Computed values

PBE run on zinc-blende boron phosphide (F-43m, cubic), P = 2 GPa finished: reciprocal of the direction-averaged inverse hole effective mass = 0.282 m0
r²SCAN run on cubic Sr2TiGeO6 (Fm-3m, cubic) (remark: doubtful) finished: reciprocal of the direction-averaged inverse hole effective mass = 1.086 m0
r²SCAN run on Pb2MgSe2Te (I4/mmm) finished: reciprocal of the direction-averaged inverse hole effective mass = 0.270 m0
WC run on tetragonal In5AlP6 (P-4m2, tetragonal), +1.2% axial strain in the [001] direction finished: reciprocal of the direction-averaged inverse hole effective mass = 0.140 m0
r2SCAN+D3(BJ) run on cubic potassium phosphide (Fm-3m, cubic) (remark: doubtful) finished: reciprocal of the direction-averaged inverse hole effective mass = 1.305 m0
mBJ run on monoclinic ordered ScGa0.5Al0.5O3 (Cm, monoclinic) (remark: doubtful) finished: reciprocal of the direction-averaged inverse hole effective mass = 2.173 m0
PBEsol run on trigonal GaAl2P2As (P3m1, trigonal) finished: reciprocal of the direction-averaged inverse hole effective mass = 0.214 m0
GLLB-SC run on trigonal ScYAl2O6 (P-3m1, trigonal), (0001)-plane biaxial strain: -3%, cell clamped out of plane finished: reciprocal of the direction-averaged inverse hole effective mass = 1.313 m0
PBEsol run on Ga2InN3 (P3m1) finished: reciprocal of the direction-averaged inverse hole effective mass = 0.211 m0, arithmetic mean of the Voigt and Reuss shear moduli = 79.11 GPa, polycrystalline Young's modulus (Hill) = 204.6 GPa, C11 = 287.8 GPa, C12 = 104.6 GPa
PBE+D3(BJ) run on 2H-tin disulfide, biaxially strained by +1% in the (0001) plane finished: reciprocal of the direction-averaged inverse hole effective mass = 0.461 m0, arithmetic mean of the Voigt and Reuss shear moduli = 23.11 GPa, polycrystalline Young's modulus (Hill) = 56.86 GPa, C11 = 119.2 GPa, C12 = 30.64 GPa
PBEsol run on trigonal BaMg2As2 (P-3m1, trigonal), cell parameters taken from BaMg2Sb2 finished: reciprocal of the direction-averaged inverse hole effective mass = 0.191 m0
r²SCAN run on ZnTiO3 (Pna21) (remark: doubtful) finished: reciprocal of the direction-averaged inverse hole effective mass = 3.469 m0
LDA run on tetragonal Sc2InN3 (I4/mmm, tetragonal), (001)-plane biaxial strain: +1.5%, cell clamped out of plane (remark: doubtful) finished: reciprocal of the direction-averaged inverse hole effective mass = 0.371 m0
revTPSS run on cubic magnesium orthosilicate (Fd-3m, cubic), P = 7.5 GPa (remark: doubtful) finished: reciprocal of the direction-averaged inverse hole effective mass = 2.920 m0
PBE+D3(BJ) run on trigonal ordered In0.25Ga0.75S (P3m1, trigonal) finished: reciprocal of the direction-averaged inverse hole effective mass = 0.369 m0
PBEsol run on B1 sodium hydride finished: reciprocal of the direction-averaged inverse hole effective mass = 1.409 m0, arithmetic mean of the Voigt and Reuss shear moduli = 20.44 GPa, polycrystalline Young's modulus (Hill) = 47.82 GPa, C11 = 47.81 GPa, C12 = 12.30 GPa